Calculated properties

DFT (PBEsol) predicts that ordered Mg₀.₅Cd₀.₅S (space group Pmn2₁, #31) has a unit cell volume (8 atoms) of 189.0 Å³ and a volume per atom of 23.63 Å³.